With r2SCAN, we obtain for Na4TlY3O8 in R-3m an avg. Bader charge (Na) of 0.87 e, an avg. Bader charge (Tl) of 1.45 e, an avg. Bader charge (Y) of 2.16 e and an avg. Bader charge (O) of -1.43 e.
With r2SCAN, we obtain for Sc3ZrAl4 in Pmma an avg. Bader charge (Sc) of 1.27 e, an avg. Bader charge (Zr) of 0.63 e and an avg. Bader charge (Al) of -1.11 e.
Calculations on CsK2CeF6 in R3 with r2SCAN+U yield an avg. Bader charge (Cs) of 0.92 e, an avg. Bader charge (K) of 0.89 e, an avg. Bader charge (Ce) of 2.29 e and an avg. Bader charge (F) of -0.83 e.
Calculations on Y4AuTe2S in P2/m with r2SCAN+rVV10 yield an avg. Bader charge (Y) of 1.73 e, an avg. Bader charge (Au) of -2.34 e, an avg. Bader charge (Te) of -1.46 e and an avg. Bader charge (S) of -1.67 e.